Calculated properties

rhombohedral CS3Zn [#167] by PBEsol (remark: doubtful) => ε∞ (isotropic average) 9.448, orientationally averaged refractive index in the long-wavelength limit 3.074